Calculated properties

At the HSE06 hybrid DFT level, Cs2Zn3Se4 (Ibam) shows a calculated least direct gap of 3.29 eV.

According to r2SCAN meta-GGA, Eu3S2F4 (I4/mmm) has a density of 6.43 g/cm³ and a cohesive energy of 5.18 eV/atom.

At the r2SCAN meta-GGA level, BaCuAu (P63/mmc) shows a density of 8.31 g/cm³, an energy above competing phases of 58 meV/atom, a cohesive energy of 3.59 eV/atom and a states at Fermi level of 0.36 per eV per atom.

According to r2SCAN meta-GGA, CoFeO3 (Pna21) has a density of 5.42 g/cm³, an energy above competing phases of 106 meV/atom and a cohesive energy of 4.98 eV/atom.